According to DFT-r2SCAN, Mo₇Ta₃ (space group C2/m) has an elastic stiffness C44 of 142 GPa, an elastic stiffness C55 of 106 GPa, an elastic stiffness C66 of 94.3 GPa, an elastic stiffness C15 of -32.4 GPa, an elastic stiffness C25 of 18.6 GPa and an elastic stiffness C35 of 12.5 GPa.
At the DFT-r2SCAN level, Zn₂AgCa₅ (space group I4/mcm) shows a DOS(EF) of 0.78 per eV per atom.
According to DFT-HSE06, Cs5BrF4 (space group C2/m) has a calculated smallest direct band-gap energy Eg,dir of 5.80 eV and a calculated Eg (with SOC) of 5.74 eV.
At the DFT-r2SCAN level, SnCdLu (space group I4/mmm) shows a DOS(EF) of 0.26 per eV per atom.